Computed values

[r²SCAN+rVV10] Ca2Pb3O8 in R-3m, no. 166: magnetic moment per formula unit = 0.00 μB